| Formula | Symmetry | Theory | Average longitudinal optical (LO) phonon energy [meV] |
|---|---|---|---|
| InGeAsS | No. 156 | r2SCAN+rVV10 and r2SCAN | 34 |
| CuBe$_2$GaSe$_4$ | No. 121 | r2SCAN | 45 |
| Cd2Si2AsP3 | C2 | r2SCAN | 37 |
| TlNdSe$_2$ | No. 166 | r2SCAN+rVV10 and r2SCAN | 20 |
| Ag3NbTe2S2 | Cmm2 | r2SCAN+rVV10 and r2SCAN | 25 |